Simulation summary

At the r2SCAN meta-GGA level, Cs2GaAlH4 (Amm2, orthorhombic) shows a cell volume V (16 atoms) of 369.1 Å³. At the r2SCAN meta-GGA level, Ti2FeCu2 (I4/mmm, tetragonal) shows a cell volume V of 132.4 Å³ and a number of atoms in the cell of 10. At the vdW-DF-C09 level, InGaN2 (P3m1, trigonal) shows a cell volume V of 55.04 Å³, a number of formula units Z of 1 and a volume per atom of 13.76 Å³. According to DFT (PBEsol), WC-type tantalum carbide has a cell volume V (Z = 1) of 22.68 Å³. At the MACE-MPA-0+D3(BJ) (machine-learned potential) level, barytocalcite BaCaC2O6 shows a cell volume V (20 atoms) of 270.1 Å³ and a volume per atom of 13.50 Å³. According to DFT (PBEsol), rutile MgF2 (P42/mnm) has a cell volume V of 65.99 Å³ and a number of atoms in the cell of 6. At the r2SCAN meta-GGA level, Ta11Nb5 (Pm, monoclinic) shows a cell volume V of 288.3 Å³ and a number of formula units Z of 1. At the SevenNet-0 (machine-learned potential) level, CaTe2 (Pa-3, cubic) shows a cell volume V of 435.1 Å³ and a number of formula units Z of 4. According to r2SCAN meta-GGA, V2W5Cr (Pbam, orthorhombic) has a cell volume V of 236.0 Å³ and a number of atoms in the cell of 16. At the r2SCAN+rVV10 level, FeCuAl (P4/nmm, tetragonal) shows a cell volume V of 73.26 Å³ and a number of atoms in the cell of 6. At the DFT (PBEsol) level, YInAlN3 (P3m1) shows a cell volume V of 70.35 Å³, a number of formula units Z of 1 and a volume per atom of 11.72 Å³. At the DFT (PBEsol) level, SbAuPdSn (P3m1, trigonal) shows a cell volume V (4 atoms) of 85.31 Å³. According to r2SCAN meta-GGA, Y4Pd3Ag (Pmm2, orthorhombic) has a cell volume V (8 atoms) of 183.0 Å³ and a volume per atom of 22.87 Å³. At the PET-OMat-S (machine-learned potential) level, NbNi (P4/mmm, tetragonal) shows a cell volume V of 28.73 Å³ and a number of atoms in the cell of 2. At the HSE06 hybrid DFT level, NaGaSe2 (I-42d) shows a cell volume V of 428.0 Å³ and a number of formula units Z of 4. According to r2SCAN+U, Lu7MgW4O24 (P1, triclinic) has a cell volume V (Z = 1) of 425.9 Å³. At the DFT (PBEsol) level, BaMg2As2 (I4/mmm, tetragonal) shows a cell volume V of 250.3 Å³ and a number of atoms in the cell of 10. At the r2SCAN meta-GGA level, NbBe5 (P6/mmm, hexagonal) shows a cell volume V (6 atoms) of 57.06 Å³. At the SevenNet-l3i5 (machine-learned potential) level, Ni4GePt (P-6m2, hexagonal) shows a cell volume V (Z = 1) of 73.97 Å³. According to r2SCAN meta-GGA, SrAuGa6 (P4/mmm, tetragonal) has a cell volume V (Z = 1) of 161.3 Å³. According to r2SCAN+U+rVV10, CoSn2O6 (P4_2/mnm, tetragonal) has a cell volume V of 195.1 Å³ and a number of atoms in the cell of 18. According to r2SCAN meta-GGA, Sc2ZrP2 (P4/mbm, tetragonal) has a cell volume V (10 atoms) of 181.7 Å³. According to r2SCAN meta-GGA, Co3Al5O12 (R3, rhombohedral) has a cell volume V (hexagonal axes, Z = 3) of 510.0 Å³ and a volume per atom of 8.500 Å³. According to r2SCANh, LiTaSF4 (P4/nmm, tetragonal) has a cell volume V of 237.0 Å³ and a number of atoms in the cell of 14. According to SevenNet-l3i5 (machine-learned potential), SrCaCu2S4 (P4/mmm, tetragonal) has a cell volume V of 163.7 Å³ and a number of formula units Z of 1. At the r2SCAN+rVV10 level, TaNiCuZn (F-43m, cubic) shows a cell volume V (Z = 4) of 208.0 Å³. At the DFT (PBE) level, rock salt titanium nitride (Fm-3m, cubic) shows a cell volume V of 76.83 Å³ and a number of formula units Z of 4. At the SevenNet-l3i5 (machine-learned potential) level, YRu2P2 (I4/mmm, tetragonal) shows a cell volume V of 158.2 Å³ and a number of atoms in the cell of 10. According to r2SCAN meta-GGA, AgHg2BS4 (Pmn2_1, orthorhombic) has a cell volume V (16 atoms) of 333.1 Å³ and a volume per atom of 20.82 Å³. According to r2SCAN meta-GGA, AcVOSe2 (C2/m, monoclinic) has a cell volume V of 410.4 Å³ and a number of atoms in the cell of 20. At the SevenNet-0 (machine-learned potential) level, HfTi4W5 (P4/mmm, tetragonal) shows a cell volume V of 164.3 Å³ and a number of formula units Z of 1. According to r2SCAN meta-GGA, Mg2Pb2S3Se (R3m, rhombohedral) has a cell volume V (hexagonal axes) of 696.3 Å³, a number of formula units Z of 3 and a volume per atom of 29.01 Å³.